[G0W0+BSE] Mg2O3Zn (P-6m2): refractive index at 589 nm with excitons = 1.840
[G0W0+BSE] zinc-blende aluminium nitride, P = 3 GPa: refractive index at 589 nm with excitons = 2.182 [lab value: AlN (P63mc) at ambient pressure: refractive index 2.2]